Simulation summary

Q: What does r2SCAN+rVV10 give for C14H18N4O2S2Si [C2, #5]?
A: The electron DOS mass m_de is 6.0 m₀, the effective DOS N_c (T = 300 K) is 3.7e+20 cm⁻³, the gap to the next-higher conduction band is 0.30 eV, the valence-band hole effective mass is 4.1 m₀, the valence band DOS mass is 7.9 m₀ and the valence band effective density of states N_v at 300 K is 5.6e+20 cm⁻³.

Task: estimate the r2SCAN+U result for YVO3 [C2/c, #15].
Answer: electron DOS mass m_de 9.3 m₀, effective DOS N_c (T = 300 K) 7.2e+20 cm⁻³, energy separation to the next conduction band of the same spin 0.06 eV, valence-band hole effective mass 16 m₀, valence band DOS mass 13 m₀ and valence band effective density of states N_v at 300 K 1.2e+21 cm⁻³

Q: What does r2SCAN give for CaSnN2 [I-42d, #122]?
A: The electron DOS mass m_de is 0.28 m₀, the effective DOS N_c (T = 300 K) is 3.6e+18 cm⁻³, the gap to the next-higher conduction band is 2.83 eV, the valence-band hole effective mass is 1.2 m₀, the valence band DOS mass is 2.0 m₀ and the valence band effective density of states N_v at 300 K is 7.3e+19 cm⁻³.

Task: estimate the r2SCAN result for Ca3BN3 [P63/m].
Answer: electron DOS mass m_de 0.44 m₀, effective DOS N_c (T = 300 K) 7.2e+18 cm⁻³, gap to the next-higher conduction band 1.01 eV, valence-band hole effective mass 3.0 m₀, valence band DOS mass 3.1 m₀ and valence band effective density of states N_v at 300 K 1.4e+20 cm⁻³

Q: What does r2SCAN give for K2PaF6 [P-62m, #189]?
A: The electron DOS mass m_de is 26 m₀, the effective DOS N_c (T = 300 K) is 3.4e+21 cm⁻³, the energy separation to the next conduction band of the same spin is 0.09 eV, the valence band DOS mass is 26 m₀, the valence band effective density of states N_v at 300 K is 3.3e+21 cm⁻³ and the VB1–VB2 splitting in the spin channel of the VBM is 0.13 eV.

Q: What does r2SCAN give for Cs3K2HgF9 [P-3m1]?
A: The electron DOS mass m_de is 14 m₀, the effective DOS N_c (T = 300 K) is 1.3e+21 cm⁻³, the energy separation to the next conduction band of the same spin is 0.00 eV, the energy of the opposite-spin conduction band minimum above the CBM is 4.64 eV, the valence-band hole effective mass is 11 m₀ and the valence band DOS mass is 9.6 m₀.

Q: What does r2SCAN+rVV10 give for CuSn(NH3)2(OH)6 [P-1, #2]?
A: The electron DOS mass m_de is 24 m₀, the effective DOS N_c (T = 300 K) is 2.9e+21 cm⁻³, the energy separation to the next conduction band of the same spin is 1.25 eV, the valence band DOS mass is 19 m₀, the valence band effective density of states N_v at 300 K is 2.1e+21 cm⁻³ and the VB1–VB2 splitting in the spin channel of the VBM is 0.28 eV.

Q: What does r2SCAN+U+rVV10 give for KTiSnCl6 [C2/c, #15]?
A: The electron DOS mass m_de is 9.0 m₀, the effective DOS N_c (T = 300 K) is 6.7e+20 cm⁻³, the energy separation to the next conduction band of the same spin is 0.00 eV, the energy of the opposite-spin conduction band minimum above the CBM is 0.67 eV, the valence-band hole effective mass is 3.7 m₀ and the valence band DOS mass is 6.3 m₀.

Q: What does r2SCAN+rVV10 give for Pd(BF4)2 [C2/m]?
A: The electron DOS mass m_de is 37 m₀, the effective DOS N_c (T = 300 K) is 5.8e+21 cm⁻³, the energy separation to the next conduction band of the same spin is 0.15 eV, the valence-band hole effective mass is 15 m₀, the valence band DOS mass is 19 m₀ and the valence band effective density of states N_v at 300 K is 2.1e+21 cm⁻³.

Q: What does r2SCAN+rVV10 give for (NH4)3P3O6N3H3·H2O [P2_1, #4]?
A: The electron DOS mass m_de is 0.52 m₀, the effective DOS N_c (T = 300 K) is 9.5e+18 cm⁻³, the gap to the next-higher conduction band is 0.89 eV, the valence-band hole effective mass is 13 m₀, the valence band DOS mass is 11 m₀ and the valence band effective density of states N_v at 300 K is 9e+20 cm⁻³.

Q: What does r2SCAN+rVV10 give for CaLaAuTe3 [P2_1/m, #11]?
A: The electron DOS mass m_de is 0.47 m₀, the effective DOS N_c (T = 300 K) is 8.1e+18 cm⁻³, the gap to the next-higher conduction band is 0.25 eV, the valence-band hole effective mass is 0.51 m₀, the valence band DOS mass is 1.1 m₀ and the valence band effective density of states N_v at 300 K is 3.1e+19 cm⁻³.

Task: estimate the r2SCAN+rVV10 result for Rb3CeSm3S8 [R-3m, #166].
Answer: electron DOS mass m_de 30 m₀, effective DOS N_c (T = 300 K) 4.1e+21 cm⁻³, gap to the next-higher conduction band 0.16 eV, valence-band hole effective mass 1.4 m₀, valence band DOS mass 3.1 m₀ and valence band effective density of states N_v at 300 K 1.4e+20 cm⁻³

Task: estimate the r2SCAN result for RbNaCu2F8 [I-4, #82].
Answer: electron DOS mass m_de 14 m₀, effective DOS N_c (T = 300 K) 1.3e+21 cm⁻³, gap to the next-higher conduction band 0.07 eV, valence-band hole effective mass 16 m₀, valence band DOS mass 20 m₀ and valence band effective density of states N_v at 300 K 2.2e+21 cm⁻³

Q: What does r2SCAN+U give for Sr3Co2O4Cl2 [I4/mmm, #139]?
A: The electron DOS mass m_de is 2.2 m₀, the effective DOS N_c (T = 300 K) is 8.4e+19 cm⁻³, the energy separation to the next conduction band of the same spin is 0.73 eV, the valence-band hole effective mass is 0.99 m₀, the valence band DOS mass is 3.0 m₀ and the valence band effective density of states N_v at 300 K is 1.3e+20 cm⁻³.

Task: estimate the r2SCAN result for Ag6AtCl5 [C2/m, #12].
Answer: electron DOS mass m_de 0.24 m₀, effective DOS N_c (T = 300 K) 2.9e+18 cm⁻³, gap to the next-higher conduction band 2.73 eV, valence-band hole effective mass 0.96 m₀, valence band DOS mass 2.0 m₀ and valence band effective density of states N_v at 300 K 7e+19 cm⁻³

Task: estimate the r2SCAN+rVV10 result for RbAg2CeCl8 [P-1, #2].
Answer: electron DOS mass m_de 5.8 m₀, effective DOS N_c (T = 300 K) 3.5e+20 cm⁻³, energy separation to the next conduction band of the same spin 0.45 eV, valence-band hole effective mass 4.1 m₀, valence band DOS mass 8.1 m₀ and valence band effective density of states N_v at 300 K 5.8e+20 cm⁻³